Calculated properties

| crystal | symmetry | functional | remark | result |
|---|---|---|---|---|
| Mo₂CoGa₂B₂ | Cmmm | DFT (r2SCAN) | - | unit-cell volume (14 atoms) 159.6 Å³; volume per atom 11.40 Å³ |
| Na₃Nb₁₂O₃₁ | Pm | DFT (r2SCAN) | - | cell volume (46 atoms) 592.0 Å³ |
| potassium red bronze (KMo₃O₉) | - | B3LYP | - | volume of the conventional unit cell (52 atoms) 770.6 Å³; volume per atom 14.82 Å³ |
| UPt₄Au | F4̄3m | DFT (r2SCAN) | - | cell volume 428.6 Å³; number of formula units Z 4; volume per atom 17.86 Å³ |
| rhombohedral KNbO₃ | R3m | DFT (LDA) | - | volume of the unit cell (hexagonal axes) 191.4 Å³; number of atoms in the cell 15 |
| WHfO₄ | Cmmm | MACE-MPA-0 (machine-learned potential) | doubtful: it relaxed to a cell whose proportions differ from the given one's by over 8% | cell volume V (Z = 2) 152.1 Å³ |
| CdHg4Zn3Te8 | P3m1 | PET-OMat-S (machine-learned potential) | - | unit cell volume 545.1 Å³; number of atoms in the cell 16; volume per atom 34.07 Å³ |
| Ga₄AlSb₅ | I4̄m2 | DFT-PBE | - | volume of the unit cell 602.0 Å³; number of formula units Z 2 |
| Os₃RuSe₈ | R3̄ | DFT (r2SCAN) | - | unit-cell volume (hexagonal axes) 641.0 Å³; number of formula units Z 3 |
| Mg₃PtAu₂Ga₃ | P6̄2m | DFT (r2SCAN) | - | conventional cell volume (Z = 1) 156.6 Å³ |
| Al₂AsSb | R3̄m | DFT (r2SCAN) | - | conventional cell volume (hexagonal axes) 249.2 Å³; number of atoms in the cell 12; volume per atom 20.76 Å³ |
| hexagonal ZnSe | - | DFT-PBE | - | conventional cell volume (Z = 2) 94.63 Å³; volume per atom 23.66 Å³ |